Simulation summary

Pd₃Pt₃Au₂ [#12] by r²SCAN -> mean Bader charge on palladium atoms 0.11 e, mean Bader charge on platinum atoms -0.09 e, mean Bader charge on gold atoms -0.03 e
Y₇Ru₂Bi₂ [#44] by r²SCAN -> mean Bader charge on yttrium atoms 1.38 e, mean Bader charge on ruthenium atoms -2.94 e, mean Bader charge on bismuth atoms -1.91 e
Nb₄InB₂P [#187] by r²SCAN -> mean Bader charge on niobium atoms 1.26 e, mean Bader charge on indium atoms -0.54 e, mean Bader charge on boron atoms -1.63 e, mean Bader charge on phosphorus atoms -1.24 e
V₃Cr₃Mn₂ [#47] by r²SCAN -> mean Bader charge on vanadium atoms 0.55 e, mean Bader charge on chromium atoms -0.13 e, mean Bader charge on manganese atoms -0.62 e
Pd₂Cu₅Ag₂ [#12] by r²SCAN -> mean Bader charge on palladium atoms -0.31 e, mean Bader charge on copper atoms 0.14 e, mean Bader charge on silver atoms -0.04 e
Cu₈ZnAl₄ [#25] by r²SCAN -> mean Bader charge on copper atoms -0.76 e, mean Bader charge on zinc atoms 0.03 e, mean Bader charge on aluminum atoms 1.52 e
NaGa₅I₆ [#12] by r2SCAN+rVV10 -> mean Bader charge on sodium atoms 0.86 e, mean Bader charge on gallium atoms 0.55 e, mean Bader charge on iodine atoms -0.60 e
Y5Mg4Cu [P4/mmm] by r²SCAN -> mean Bader charge on yttrium atoms 1.09 e, mean Bader charge on magnesium atoms -0.89 e, mean Bader charge on copper atoms -1.92 e